Computed values

orthorhombic Zn10Mg2Ca in Fmmm
functional: r2SCAN
mean Bader charge on calcium atoms: 1.35 e
mean Bader charge on magnesium atoms: 1.48 e
mean Bader charge on zinc atoms: -0.43 e

tetragonal Ga2PtLaSi in I4mm
functional: r2SCAN
remark: metallic, and in good metals electrons carry most of the heat
B/G: 2.00
speed of longitudinal sound waves: 4.45 km s⁻¹
sound velocity vT (shear mode): 2.44 km s⁻¹
mean acoustic wave velocity: 2.72 km s⁻¹
Debye temperature TD: 300 K
minimum phonon thermal conductivity: 0.72 W m-1 K-1

monoclinic Al3CuSc2 in Cm, with the lattice vectors of Y2CuAl3
functional: HSE12s
theoretical band-gap energy: 0.00 eV

Zr2NiIn in P4/mmm
functional: HISS
minimum optical phonon frequency ω_min at the Γ point (imaginary modes negative): 86.01 cm-1